| Compound | Space group | Functional | Mean free path of electrons at 300 K in r2SCAN [nm] |
|---|---|---|---|
| rhombohedral Sc2AsS | R-3m, rhombohedral | phonons alone in r2SCAN, at 300 K | 7.9 |
| PrPd6Si4 | P-6m2 | phonons alone in r2SCAN, at 300 K | 6.7 |
| CrB-type tantalum monoboride | - | phonons alone in r2SCAN, at 300 K | 17.7 |
| rhombohedral Mg2Ti2CO3 | R-3m, rhombohedral | phonons alone in r2SCAN, at 300 K | 5.0 |
| cubic RbPtAs | P2_13, cubic | phonons alone in r2SCAN, at 300 K | 9.8 |
| MgIr2Si | Fm-3m | phonons alone in r2SCAN, at 300 K | 67.0 |
| D019 Ti3Ga | P6_3/mmc, hexagonal | phonons alone in r2SCAN, at 300 K | 4.9 |
| rhombohedral YThSb2 | R-3m, rhombohedral | phonons alone in r2SCAN, at 300 K | 9.9 |
| tetragonal lanthanum(II) bromide | I4/mmm, tetragonal | phonons alone in r2SCAN, at 300 K | 7.8 |
| NaCl-type indium(II) telluride | - | phonons alone in r2SCAN, at 300 K | 5.2 |
| tetragonal Mg5InSi | P4/mmm, tetragonal | phonons alone in r2SCAN, at 300 K | 11.7 |
| tetragonal TiTaAl6 | P4/mmm, tetragonal | phonons alone in r2SCAN, at 300 K | 18.4 |